We ran r2SCAN with HSE06 band edges on V2Ga5 on InAlAs2(001) (remark: this method failed its lab check) and found that its n-SBH is 0.56 eV and its p-SBH is 0.80 eV.

We ran DFT (r2SCAN) on FePt2Cu in I4/mmm and found that its DOS at the Fermi level is 0.40 per eV per atom.

We ran r2SCAN + SOC on holes in Al2(SO4)(OH)3Cl·6H2O in C2/c (remark: The holes are so heavy that they may hop rather than move in bands, which the calculation assumes) and found that its S (900 K, doping 1e+18 cm⁻³) is 856 uV/K, its S (900 K, doping 1e+19 cm⁻³) is 657 uV/K, its S (900 K, doping 1e+20 cm⁻³) is 459 uV/K and its S (900 K, doping 1e+21 cm⁻³) is 261 uV/K.

Experiment gives Pt on CdTe a Schottky barrier for electrons of 0.76 eV (300 K) and a Schottky barrier for holes of 1.03 eV. When Fm-3m Pt(110) on F-43m CdTe(110) is calculated with r2SCAN+rVV10 with HSE06 band edges (remark: this method failed a lab check: a barrier's change between two metals on one substrate), the n-SBH is 0.326 eV and the p-SBH is 0.965 eV.

When Ba2Sr6Ir in Fm-3m is calculated with DFT (r2SCAN), the net magnetic moment μ is 0.06 Bohr magnetons per atom.

We ran DFT (r2SCAN) on TiMn2Ga3 intermetallic in No. 65 and found that its elastic shear modulus is 68.0 GPa, its modulus of elasticity in tension is 166 GPa, its Poisson's ratio (μ) is 0.22, its volumetric mass density is 6.90 g/cm3, its bulk modulus is 100 GPa and its universal anisotropy index A^U is 0.33.

We ran DFT (r2SCAN) on Y2PtAg intermetallic in No. 225 and found that its interband contribution to ε2 at 3 eV is 4.9 and its interband contribution to ε2 at 5 eV is 9.8.

We ran DFT (r2SCAN) on Y6AgZn5 intermetallic in No. 65 and found that its ε1 at 633 nm is 0.69 and its imaginary part of the dielectric constant at a wavelength of 633 nm is 16.

When Ca2NbO4 (calcium niobium oxide) in No. 55 is calculated with r2SCANh, the calculated band gap Eg is 1.70 eV.

When terbium iron garnet (Tb3Fe5O12) is calculated with RPBE, the modulus of elasticity in shear (isotropic) is 63.3 GPa, the tensile modulus (isotropic) is 164 GPa, the aggregate Poisson's ratio is 0.296, the elastic constant C11 is 216 GPa, the elastic constant C12 is 93.2 GPa and the elastic constant C13 is 93.2 GPa.

When Ba3Rh2O9 (barium rhodium oxide) in No. 167 is calculated with r2SCAN and HSE06, the optical permittivity ε_opt is 5.58, the ionic part of the relative permittivity is 11.6, the optical refractive index is 2.36, the n_max − n_min is 0.203, the sub-gap reflectivity R is 0.164 and the clamped-ion polarisability is 28.9 Å³ per formula unit.

We ran DFT-PBEsol on Ru2Ni6Si3Ge in No. 6 (under biaxial strain of -1% in the (100) plane) and found that its DOS near EF (about ±0.4 eV) is 0.595 states/eV per atom, its total energy per atom referenced to zero strain is 1.928 meV/atom and its mean biaxial stress (tension positive) is -2.719 GPa.

We ran r2SCAN+rVV10 on amorphous Hf83Ti9Ta8 oxide (remark: a learned potential made the glass) and found that its optical relative permittivity ε_opt is 4.50 and its static relative permittivity is 20.1.

When Na2CaGe6O14 in No. 5 is calculated with DFT (r2SCAN), the E_hull is 11 meV/atom, the cohesion energy is 4.95 eV atom⁻¹ and the volumetric mass density is 4.42 g/cm3.

When CuNiV4O12 (copper nickel vanadium oxide) in No. 5 is calculated with r2SCAN+U, the upper limit of the phonon spectrum is 1028 cm⁻¹, the ωLO,max at Γ is 1026 cm⁻¹, the first moment of the normalized phonon density of states is 398 cm⁻¹, the first-moment Debye temperature is 763 K, the largest phonon DOS gap is 66 cm⁻¹ and the zero-point energy is 74.0 meV/atom.

When ZrNiAu intermetallic in No. 107 is calculated with DFT (r2SCAN), the DOS at the Fermi level is 0.39 per eV per atom.